ZrGaO4 (space group P1, #1) by r2SCAN → unit-cell volume (72 atoms) 865.4 Å³